Computed values

When Na2MgZnF6 (space group R3) is calculated with r²SCAN, the cell volume V (hexagonal axes) is 709.2 Å³, the number of formula units Z is 6 and the volume per atom is 11.82 Å³. When Cr3AlC2 MAX phase (space group P6_3/mmc, No. 194) is calculated with GGA-PBEsol, the unit cell volume is 120.5 Å³ and the number of formula units Z is 2. When SnGeC4 (space group P3m1, No. 156) is calculated with LAK, the cell volume V is 70.84 Å³ and the number of formula units Z is 1. When Mg12Co5Ni (space group C222, No. 21) is calculated with EAM (force field) (remark: doubtful: it relaxed to a cell whose proportions differ from the given one's by over 8%), the unit cell volume (36 atoms) is 689.0 Å³. We ran HSE06+D3 on Ag2CuPSe4 (space group I-4) and found that its volume of the conventional unit cell (Z = 2) is 358.2 Å³. We ran r²SCAN on ThCO4 (space group I4_1/amd, No. 141) and found that its cell volume V is 279.8 Å³ and its number of atoms in the cell is 24. When SnGeTe2 (space group Cm, No. 8) is calculated with r2SCAN+rVV10, the unit-cell volume is 237.1 Å³ and the number of formula units Z is 2. When MgScAu2Si2 (space group P-6m2, No. 187) is calculated with r2SCAN+SOC, the unit cell volume is 104.3 Å³ and the number of formula units Z is 1. We ran r2SCAN+rVV10 on Bi2Cu2InO4Se2 (space group I4/mmm, No. 139) and found that its volume of the conventional unit cell is 355.5 Å³ and its number of atoms in the cell is 22. When Ti2GeN (space group R-3m, No. 166) is calculated with PET-OMat-S (machine-learned potential), the unit cell volume (hexagonal axes, Z = 3) is 157.8 Å³. When Cs2NiAs2 (space group P4/mmm, No. 123) is calculated with r²SCAN, the cell volume V (20 atoms) is 716.2 Å³. When Sr2LaO3 (space group I4/mmm, No. 139) is calculated with r²SCAN, the cell volume V is 205.3 Å³ and the number of atoms in the cell is 12. We ran PET-OMat-S (machine-learned potential) on Zr2NbCN2 (space group I4mm) and found that its unit cell volume (Z = 2) is 144.5 Å³. We ran GGA-PBEsol on GdRu2Ge2 (space group I4/mmm, No. 139) and found that its unit cell volume (Z = 2) is 174.7 Å³. We ran r2SCAN+U on Fe3O2F5 (space group Cmmm) and found that its unit cell volume is 264.4 Å³ and its number of atoms in the cell is 20. We ran rigid-ion Morse (force field) on Ba2MnO3 (space group P-3m1, No. 164) and found that its conventional cell volume is 102.3 Å³ and its number of formula units Z is 1.